First-principles data

* α-BeO, vacancy-H pair (V_O–H_i): HSE06 (remark: the atom fills the vacancy) ε(3+/+) − E_v 1.56 eV, E_c − ε(3+/+) 8.01 eV, ε(+/−) − E_v 7.07 eV, E_c − ε(+/−) 2.51 eV
* IrTcCaSi2 (I-4m2, no. 119): r²SCAN optical dielectric constant (real part, 633 nm) 0.82, imaginary part of the dielectric function at 633 nm 16
* PtRh2Cd (Cmmm): r²SCAN lowest Γ-point phonon frequency excluding acoustic modes (imaginary reported as negative) 62.40 cm^-1
* Ag6ZrSc (C2/m, no. 12): r²SCAN formation energy -0.08 eV per atom